Simulation summary

Crystal, Space group, Method, Remark, Highest phonon wavenumber at q = 0 (without LO–TO splitting) [1/cm]
MgSiAsP, Cc, r2SCAN, without LO-TO splitting, 470
monoclinic C₂₈H₁₀F₈Se₄, "P2₁/c, No. 14", rVV10, without LO-TO splitting, 3193